DFT results

Calculations on MnNi₂Zn₂ (C2/m) with DFT (r2SCAN) yield an Im ε_inter at ħω = 0.5 eV of 25, an Im ε_inter at ħω = 0.75 eV of 17, an Im ε_inter at ħω = 1 eV of 17, an Im ε_inter at ħω = 1.25 eV of 20, an Im ε_inter at ħω = 1.5 eV of 22 and an Im ε_inter at ħω = 2 eV of 17.
Calculations on Ba₃PtAu (Cmmm) with DFT (r2SCAN) yield an Im ε_inter at ħω = 0.5 eV of 50, an Im ε_inter at ħω = 0.75 eV of 31, an Im ε_inter at ħω = 1 eV of 24, an Im ε_inter at ħω = 1.25 eV of 21, an Im ε_inter at ħω = 1.5 eV of 14 and an Im ε_inter at ħω = 2 eV of 6.7.
With DFT (r2SCAN), we obtain for Au₂ZrSn (I4/mmm) an Im ε_inter at ħω = 3 eV of 14 and an Im ε_inter at ħω = 5 eV of 9.2.
Calculations on Zr₃Pt₄Zn₂ (C2/m) with DFT (r2SCAN) yield an Im ε_inter at ħω = 0.5 eV of 58, an Im ε_inter at ħω = 0.75 eV of 53, an Im ε_inter at ħω = 1 eV of 39, an Im ε_inter at ħω = 1.25 eV of 31, an Im ε_inter at ħω = 1.5 eV of 25 and an Im ε_inter at ħω = 2 eV of 18.
With DFT (r2SCAN), we obtain for Au₂RhIn (P4/mmm) an Im ε_inter at ħω = 0.5 eV of 24, an Im ε_inter at ħω = 0.75 eV of 21, an Im ε_inter at ħω = 1 eV of 29, an Im ε_inter at ħω = 1.25 eV of 27, an Im ε_inter at ħω = 1.5 eV of 22 and an Im ε_inter at ħω = 2 eV of 16.
Calculations on DyAl₃ (R-3m) with DFT (r2SCAN) yield an Im ε_inter at ħω = 3 eV of 19 and an Im ε_inter at ħω = 5 eV of 7.3.
Calculations on Hf2NbAl (P4/mmm) with DFT (r2SCAN) yield an Im ε_inter at ħω = 0.5 eV of 59, an Im ε_inter at ħω = 0.75 eV of 43, an Im ε_inter at ħω = 1 eV of 39, an Im ε_inter at ħω = 1.25 eV of 34, an Im ε_inter at ħω = 1.5 eV of 29 and an Im ε_inter at ħω = 2 eV of 22.
Calculations on HfNbN (P4/nmm) with DFT (r2SCAN) yield an Im ε_inter at ħω = 0.5 eV of 56, an Im ε_inter at ħω = 0.75 eV of 45, an Im ε_inter at ħω = 1 eV of 42, an Im ε_inter at ħω = 1.25 eV of 44, an Im ε_inter at ħω = 1.5 eV of 26 and an Im ε_inter at ħω = 2 eV of 12.
Calculations on Sr₂AlO₄ (I4/mmm) with DFT (r2SCAN) yield an Im ε_inter at ħω = 3 eV of 0.29 and an Im ε_inter at ħω = 5 eV of 0.01.
With DFT (r2SCAN), we obtain for YScAsSe (R3m) an Im ε_inter at ħω = 0.5 eV of 0.00, an Im ε_inter at ħω = 0.75 eV of 0.72, an Im ε_inter at ħω = 1 eV of 5.5, an Im ε_inter at ħω = 1.25 eV of 15, an Im ε_inter at ħω = 1.5 eV of 10 and an Im ε_inter at ħω = 2 eV of 4.9.
Calculations on Sc₃CoGa₃Sn₂ (P-62m) with DFT (r2SCAN) yield an Im ε_inter at ħω = 0.5 eV of 13, an Im ε_inter at ħω = 0.75 eV of 10, an Im ε_inter at ħω = 1 eV of 15, an Im ε_inter at ħω = 1.25 eV of 21, an Im ε_inter at ħω = 1.5 eV of 31 and an Im ε_inter at ħω = 2 eV of 22.
Calculations on ordered Ca₃In₀.₅Ga₀.₅ (I4/mmm) with DFT (r2SCAN) yield an Im ε_inter at ħω = 3 eV of 4.1 and an Im ε_inter at ħω = 5 eV of 3.2.